orthorhombic BaO7SrTa2 (space group #71) | DFT (r2SCAN) | a-axis hole effective mass 0.88 m_0 | mh* along b 21 m_0
CuAl2-type NiTa2 (space group #140), (001) surface, nonmagnetic calculation | DFT (r2SCAN) | γ_surf 2.95 J/m2
rhombohedral Al2B2CaO7 (space group #155) | hybrid DFT (HSE06) | calculated band gap Eg 6.51 eV
orthorhombic Bi4O4Se3 (space group #38) | DFT (r2SCAN) | net magnetization 0.00 μ_B/atom
Ca2Ir2InGe3 (space group Cm) | DFT (r2SCAN) | PDOS(EF) of calcium 3d orbitals per eV per atom of Ca 0.27 | PDOS(EF) of iridium 5d orbitals per eV per atom of Ir 0.41 | PDOS(EF) of indium 5s orbitals per eV per atom of In 0.042 | PDOS(EF) of indium 5p orbitals per eV per atom of In 0.31 | PDOS(EF) of germanium 4s orbitals per eV per atom of Ge 0.038 | PDOS(EF) of germanium 4p orbitals per eV per atom of Ge 0.30
cubic Ba2BiO6Pa (space group #225) | DFT (r2SCAN) | splitting of the top two valence bands 1.61 eV
rhombohedral gallium germanium telluride (space group #166), holes | r2SCAN + SOC (remark: The undoped crystal's own electrons and holes change the coefficient by 10 μV/K or more up to 10¹⁸ per cm³ at 600 K and up to 10¹⁹ at 900 K, and the second set's often at heavier doping and lower temperature too. Those values, of which some even have their sign reversed, hang on the gap, and on giving electrons and holes the same relaxation time. r2SCAN usually makes a gap too narrow. HSE06 gives these bands a gap of 0.80 eV) | Seebeck coefficient α for a doping density of 1e+18/cm³ at 600 K 362 μV/K | Seebeck coefficient α for a doping density of 1e+19/cm³ at 600 K 242 μV/K | Seebeck coefficient α for a doping density of 1e+20/cm³ at 600 K 95 μV/K
CuAsO4 (space group I41md) | r2SCAN shifted to the HSE06 gap | refractive index n (λ → ∞) 2.79 | electronic dielectric constant 7.76 | refractive index n (λ = 589 nm) 3.55 | birefringence in the long-wavelength limit 0.051 | birefringence Δn at 589 nm 0.963 | photon energy hν at the 1 per micron onset of direct absorption 2.03 eV
orthorhombic Pd6Sc5Y (space group #65) | DFT (r2SCAN) | imaginary part of the dielectric constant due to interband transitions at 3 eV 4.3 | imaginary part of the dielectric constant due to interband transitions at 5 eV 13
CaSc3Pt4 (space group P4/mmm) | DFT (r2SCAN) | R(450 nm) 33 % | R(550 nm) 60 % | R(633 nm) 64 % | R(650 nm) 65 %
HfB2(10-11) [P6/mmm] on AlAs(110) [F-43m] | r2SCAN+rVV10 | minimum interfacial distance 2.08 Å | interface dipole barrier -0.08 eV
triclinic O9P3Pd (space group #2) | DFT (r2SCAN) | phonon cutoff frequency 1275 cm-1 | highest LO phonon frequency at Γ 1265 cm-1 | average phonon frequency 530 cm-1 | equivalent Debye temperature for the first phonon frequency moment 1016 K | largest gap in the vibrational density of states (VDOS) 134 cm-1 | energy of zero-point lattice vibrations 98.5 meV atom⁻¹
monoclinic AuBa8Sn2 (space group #12) | DFT (r2SCAN) | electron occupation of the 5p subshell per tin atom 4.4 | occupied Sn 5p band centre relative to EF -1.41 eV
P63/m Sr3GaN3(0001) on R-3m YOF(0001) | r2SCAN+rVV10 | ideal work of separation (W_sep) 0.61 J/m2 | minimum interfacial distance 2.50 Å | interface dipole barrier -0.13 eV
Ni26Bi15S16 (space group Pm) | r2SCAN+rVV10 | shear modulus of elasticity 20 GPa | Young's modulus E 56 GPa
CGaMo2 MAX phase (space group #194), +2% strain applied along the [1-100] axis | DFT (r2SCAN) | c lattice constant 12.94 Å | volumetric mass density 8.513 g/cm³ | mean nearest-neighbour (NN) spacing 2.270 Å | shortest C–neighbor distance in the first coordination shell 2.113 Å | largest C–ligand distance in the first coordination shell 2.131 Å | mean strain normal to the load axis -0.563 %; vs experimental value: unstrained CGaMo2 (Cr2AlC type, P63/mmc): c = 13.18 Å; unstrained CGaMo2 (P63/mmc): density = 8.79 g/cm³ (theoretical density from lattice parameters)
monoclinic C6Ta5Ti (space group #12) | DFT (r2SCAN) | average interband ε2 from 800 to 2500 nm 11.2 | volume-normalized absorption cross-section of a small spherical particle in water, averaged over λ = 700–1350 nm 5.5 μm² per μm³ | volume-normalized absorption cross-section of a small spherical particle in water, averaged over λ = 400–700 nm 24.5 μm² per μm³
α-germanium(II) sulfide, aluminum atom occupying a germanium lattice site | r2SCAN+rVV10 with HSE06 band edges | E_ZPL (hole capture, initial charge -1) 0.96 eV | reorganization energy for hole capture by the q = -1 defect 0.42 eV | average phonon energy for hole capture in charge state -1 21 meV | HR factor S, lower limit (h⁺ capture, charge state -1) 19.6 | classical energy barrier for hole capture by multiphonon emission at charge -1 0.18 eV | PL peak position for radiative hole capture by the -1 charge state 0.54 eV
trigonal Co9MoV2 (space group #164) | DFT (LDA) (remark: doubtful: it includes the strain energy of another functional's geometry) | formation energy -0.12 eV atom⁻¹
Sc5ZrRu4 (space group P4/mmm) | DFT (r2SCAN) | nearest-neighbour Sc–Ru distance 2.69 Å | Zr–Zr nearest-neighbor distance 3.21 Å
Bi2CuPtO6 (space group P21/c) | DFT (r2SCAN) | vibrational free energy F_vib at T = 50 K 56 meV atom⁻¹ | vibrational free energy F_vib at T = 100 K 54 meV atom⁻¹ | vibrational free energy F_vib at T = 200 K 41 meV atom⁻¹ | vibrational free energy F_vib at T = 298 K 20 meV atom⁻¹ | vibrational free energy F_vib at T = 600 K -81 meV atom⁻¹ | vibrational free energy F_vib at T = 1000 K -272 meV atom⁻¹
orthorhombic B6Lu2Ni3 (space group #65) | DFT (r2SCAN) | N(EF) 0.34 per eV per atom
rhombohedral thallium cadmium trifluoride (space group #161) | DFT (r2SCAN) | average net Bader charge per Tl atom 0.89 e | average net Bader charge per Cd atom 1.50 e | average net Bader charge per F atom -0.79 e
monoclinic GaGeNSr2 (space group #11), negative charge carriers (e⁻) | r2SCAN + SOC (remark: The undoped crystal's own electrons and holes change the coefficient by 10 μV/K or more up to 10¹⁸ per cm³ at 300 K, up to 10²⁰ at 600 K and up to 10²⁰ at 900 K, and the second set's often at heavier doping and lower temperature too. Those values, of which some even have their sign reversed, hang on the gap, and on giving electrons and holes the same relaxation time. r2SCAN usually makes a gap too narrow. HSE06 gives these bands a gap of 0.50 eV) | maximum S²σ/τ at room temperature 11 ×10¹⁰ W/(m K² s) | maximum S²σ/τ at 600 K 25 ×10¹⁰ W/(m K² s) | maximum S²σ/τ at 900 K 37 ×10¹⁰ W/(m K² s)
rhombohedral Au6CuIn3 (space group #148) | DFT (r2SCAN) | electron occupation of the 3d subshell per copper atom 9.8 | occupied Cu 3d band centre relative to EF -2.52 eV | electron occupation of the 5d subshell per gold atom 9.7 | occupied Au 5d band centre relative to EF -4.78 eV | electron occupation of the 5s subshell per indium atom 1.3 | occupied In 5s band centre relative to EF -5.76 eV
monoclinic AtCd4I7 (space group #8) | r2SCAN+rVV10 | volumetric mass density 5.915 g/cm³ | mean nearest-neighbour (NN) spacing 3.001 Å | unit-cell edge length a 28.62 Å | b lattice parameter 4.262 Å | c lattice constant 7.374 Å | β (conventional cell) 104.9 °
celsian (barium aluminum silicate), 600 K | DFT (r2SCAN) | frequency at 50% cumulative lattice thermal conductivity 65 cm-1 | frequency at 90% cumulative lattice thermal conductivity 553 cm-1
gamma-lithium beryllium silicate | DFT (r2SCAN) | incompressibility 115 GPa
tetragonal Cu2MgS4Ti (space group #121), aluminum atom occupying a titanium lattice site, at the allowed chemical potentials that minimize its formation energy | r2SCAN with HSE06 band edges | E_f(q = 0, EF = E_VBM) 0.61 eV | E_f(q = -1, EF = E_VBM) 0.77 eV
Pt2B(0001) [P6_3/mmc] on ScAl3N4(010) [Cm] [wurtzite (11-20)], lattice match 2 | r2SCAN+rVV10 | minimum interfacial distance 2.07 Å | interface dipole barrier 1.73 eV
trigonal Ba2CaO3 (space group #164), holes | r2SCAN + SOC | maximum S²σ/τ at room temperature 25 ×10¹⁰ W/(m K² s) | maximum S²σ/τ at 600 K 41 ×10¹⁰ W/(m K² s) | maximum S²σ/τ at 900 K 45 ×10¹⁰ W/(m K² s)
Sn(100) deposited on CdF2(110) | r2SCAN+rVV10 (remark: this method failed a lab check: a work of adhesion's change between two substrates) | separation work 0.64 J/m2 | Wad (capped at 2γ_metal) 0.64 J/m2 | wetting angle θ 85 °